Calculated properties

Sc6Ni2In in Immm was studied in r2SCAN, where its total magnetic moment per atom equals 0.00 μB/atom.
Within B3LYP, hexagonal Pd2Ge is found to have a total magnetic moment per atom of 0.00 μB/atom.